Computed values

Task: estimate the r2SCAN result for monoclinic Y-In-Al compound Y2In2Al (C2/m).
Answer: volume-normalized absorption cross section of a small nanosphere in water (400–700 nm) 15 μm²/μm³ and volume-normalized absorption cross section of a small nanosphere in water (700–1350 nm) 6.6 μm²/μm³

Task: estimate the r2SCAN result for orthorhombic sodium strontium magnesium fluoride (NaSrMg2F7) (Imma).
Answer: calculated band gap Eg 7.41 eV